{"compound": "GaW2C", "space_group": "R3m, rhombohedral", "system": "biaxial ε∥ = +1.2%, (0001) plane", "method": "HSE06", "electronic density of states near the Fermi level (within about 0.2 eV) [states/eV per atom]": 0.440, "average vF [10⁵ m/s]": 6.285, "strain-induced change in total energy [meV/atom]": 3.375, "avg. in-plane stress (+ = tension) [GPa]": 3.421}
{"compound": "ZnAu2Pd", "space_group": "I-4m2, tetragonal", "system": "fixed NiAu2Zn cell", "method": "PBEsol", "electronic density of states near the Fermi level (within about 0.2 eV) [states/eV per atom]": 0.242, "average vF [10⁵ m/s]": 10.92, "intraband plasma frequency ωp (isotropic average) [eV]": 7.285, "Drude plasma frequency for light polarized in the basal plane [eV]": 6.312, "unscreened plasma frequency along c [eV]": 8.919, "product of resistivity and electron mean free path, averaged over directions [10⁻¹⁶ Ω m²]": 10.27}
{"compound": "PdHfSb", "space_group": "P-62m, hexagonal", "method": "PBEsol", "electronic density of states near the Fermi level (within about 0.2 eV) [states/eV per atom]": 0.748}
{"compound": "PdNb2", "space_group": "Fmmm, orthorhombic", "system": "biaxial ε∥ = +0.5%, (100) plane", "method": "OFR2", "electronic density of states near the Fermi level (within about 0.2 eV) [states/eV per atom]": 0.714, "average vF [10⁵ m/s]": 5.077, "strain-induced change in total energy [meV/atom]": 0.351, "avg. in-plane stress (+ = tension) [GPa]": 0.824}
{"compound": "RuGe", "space_group": "R-3m, rhombohedral", "method": "HSE06", "electronic density of states near the Fermi level (within about 0.2 eV) [states/eV per atom]": 0.984, "average vF [10⁵ m/s]": 3.376}
{"compound": "Cu3Se2", "space_group": "R32, rhombohedral", "method": "AM05", "electronic density of states near the Fermi level (within about 0.2 eV) [states/eV per atom]": 0.866}
{"compound": "CsCl-type PdMn", "system": "-3% biaxial (111) strain at constant perpendicular cell length", "measured": "unstrained PdMn (P4/mmm): ordered moment 4.4 μB (for Mn, neutron diffraction)", "method": "HSE06", "remark": "not the ground state", "electronic density of states near the Fermi level (within about 0.2 eV) [states/eV per atom]": 0.464, "spin polarization near EF [%]": -42.60, "max. atomic spin moment ms [μ_B]": 4.420, "strain-induced change in total energy [meV/atom]": 27.99, "avg. in-plane stress (+ = tension) [GPa]": -10.07}
{"compound": "Hf2WS5Te", "space_group": "P3m1, trigonal", "method": "HSE06+D3(BJ)", "electronic density of states near the Fermi level (within about 0.2 eV) [states/eV per atom]": 0.296}
{"compound": "PdRhBaSb2", "system": "(100) thin film, ~9 Å thick, indexed on the ordered crystal's axes, outermost Rh replaced by Co", "method": "HSE06", "electronic density of states near the Fermi level (within about 0.2 eV) [states/eV per atom]": 0.373, "spin polarization near EF [%]": 8.33, "max. atomic spin moment ms [μ_B]": 1.879}
{"compound": "SnInNiPd", "space_group": "P4mm, tetragonal", "system": "-3.6% axial strain in the [001] direction", "method": "HSE12s", "electronic density of states near the Fermi level (within about 0.2 eV) [states/eV per atom]": 0.261, "average vF [10⁵ m/s]": 9.484}
{"compound": "AlCo2Mn", "space_group": "Fm-3m, cubic", "system": "biaxial ε∥ = +0.75%, (001) plane", "method": "PBEsol", "electronic density of states near the Fermi level (within about 0.2 eV) [states/eV per atom]": 0.535, "average vF [10⁵ m/s]": 1.521, "spin polarization near EF [%]": 82.76, "max. atomic spin moment ms [μ_B]": 2.613, "spin-orbit-induced magnetic anisotropy energy (positive for an easy axis) [meV/atom]": -0.016, "E_MCA/V (easy axis positive) [MJ/m³]": -0.223}
{"compound": "W3Nb", "space_group": "P4/mmm, tetragonal", "method": "mBEEF", "electronic density of states near the Fermi level (within about 0.2 eV) [states/eV per atom]": 0.374, "average vF [10⁵ m/s]": 8.320, "E − E(Fm-3m) [meV/atom]": 9.31}
{"compound": "Sn2SiC", "space_group": "P3m1, trigonal", "system": "+2% [0001] uniaxial strain, lateral dimensions fixed", "method": "HSE06", "electronic density of states near the Fermi level (within about 0.2 eV) [states/eV per atom]": 0.100, "strain-induced change in total energy [meV/atom]": 5.313, "stress along the uniaxial loading direction (positive for tension) [GPa]": 3.962}
{"compound": "PtBaSi3", "space_group": "I4mm, tetragonal", "method": "TM", "electronic density of states near the Fermi level (within about 0.2 eV) [states/eV per atom]": 0.325}
{"compound": "Ce2O2Te", "space_group": "P-3m1", "method": "SOGGA", "electronic density of states near the Fermi level (within about 0.2 eV) [states/eV per atom]": 2.264, "spin polarization near EF [%]": 86.37, "max. atomic spin moment ms [μ_B]": 0.838}
{"compound": "Lu3GaN", "space_group": "Pm-3m", "method": "PBEsol", "electronic density of states near the Fermi level (within about 0.2 eV) [states/eV per atom]": 0.341, "VRH shear modulus G [GPa]": 80.10, "isotropic Young's modulus in the Voigt–Reuss–Hill (VRH) scheme [GPa]": 192.6, "elastic constant C11 [GPa]": 237.5, "elastic constant C12 [GPa]": 42.98, "elastic constant C44 [GPa]": 70.33}
{"compound": "BaNiGa2", "space_group": "R-3m", "system": "(11-20) surface, 4.1 Å film", "method": "r2SCAN", "electronic density of states near the Fermi level (within about 0.2 eV) [states/eV per atom]": 0.819}
{"compound": "PtRh2Ru", "space_group": "I-4m2, tetragonal", "system": "+1% axial strain in the [001] direction", "method": "PBEsol", "electronic density of states near the Fermi level (within about 0.2 eV) [states/eV per atom]": 1.179, "average vF [10⁵ m/s]": 4.500, "strain-induced change in total energy [meV/atom]": 1.427, "stress along the uniaxial loading direction (positive for tension) [GPa]": 3.402}
{"compound": "TiHf", "space_group": "P4/mmm", "method": "HSE06", "electronic density of states near the Fermi level (within about 0.2 eV) [states/eV per atom]": 1.416, "average vF [10⁵ m/s]": 3.733}
{"compound": "BaCuZn2", "space_group": "R3m", "method": "r2SCAN", "electronic density of states near the Fermi level (within about 0.2 eV) [states/eV per atom]": 0.550, "average vF [10⁵ m/s]": 5.543}
{"compound": "PbPd2Sc2", "space_group": "P4/mbm, tetragonal", "system": "biaxial ε∥ = -1.5%, (110) plane", "method": "r2SCAN", "remark": "doubtful", "electronic density of states near the Fermi level (within about 0.2 eV) [states/eV per atom]": 0.432}
{"compound": "Co4WHf5", "space_group": "P4/mmm, tetragonal", "method": "PBEsol", "electronic density of states near the Fermi level (within about 0.2 eV) [states/eV per atom]": 0.902, "spin polarization near EF [%]": 0.28, "max. atomic spin moment ms [μ_B]": 0.643}
{"compound": "Pd11V", "space_group": "Cmmm, orthorhombic", "system": "(010) surface plane, 11.6 Å thick film", "method": "HSE06", "electronic density of states near the Fermi level (within about 0.2 eV) [states/eV per atom]": 0.732}
{"compound": "Cu2ZnPbSe4", "space_group": "I-42m", "method": "PBEsol", "electronic density of states near the Fermi level (within about 0.2 eV) [states/eV per atom]": 0.297}